C₁₇H₁₃ClCuN₂O₆ [P1̄, #2] / r2SCAN+rVV10 / energy above the convex hull: 442 meV atom⁻¹ / crystal binding energy relative to isolated atoms: 4.96 eV/atom / crystal density: 1.81 g/cm^3
rubidium copper oxide RbCuO₂ [Cmcm, #63], (100) slab, 9.7 Å thick / HISS (remark: doubtful: it includes the strain energy of another functional's geometry) / surface energy σ: 0.22 J/m²
SiGe(110) covered by CuGaSe₂(110) / r2SCAN+rVV10 with HSE06 band edges (remark: not checked against measurements) / valence band offset (CuGaSe₂ relative to SiGe): -0.73 eV
intermetallic CoPd₇ [Fm3̄m, #225], neutral Pd monovacancy (V_Pd) (next to 12 Pd), simulation box of 32 atoms / GGA-PBEsol / electronic density of states near the Fermi level (within about 0.4 eV): 1.487 states/eV per atom / electron spin polarization in an energy window around EF: -35.83 % / M_tot per cell: 16.86 Bohr magnetons / largest single-site spin moment (m_max): 2.175 Bohr magnetons
manganese vanadium iodide Mn₃VI₈ [R3̄m, #166] / r2SCAN+U+rVV10 / avg. Bader charge (Mn): 1.21 e / avg. Bader charge (V): 1.23 e / avg. Bader charge (I): -0.61 e
intermetallic NiCu₃ [Cmmm, #65] / r²SCAN / a-axis plasma energy: 5.9 eV / Drude plasma frequency along b: 6.2 eV / ħω_p,c: 6.0 eV
intermetallic TbAuSn [P6₃mc, #186], n-type carriers / HSE / S (300 K, doping 1e+18 cm⁻³): -14 μV/K / S (300 K, doping 1e+19 cm⁻³): -15 μV/K / S (300 K, doping 1e+20 cm⁻³): -16 μV/K / S (300 K, doping 1e+21 cm⁻³): -23 μV/K
intermetallic Ti₂Fe₄Al₃ [P3̄m1, #164] / r²SCAN / modulus of rigidity (G): 105 GPa / elastic modulus: 258 GPa / Poisson's ratio (μ): 0.23 / crystal density: 5.87 g/cm^3 / bulk modulus B: 159 GPa / universal elastic anisotropy index: 0.72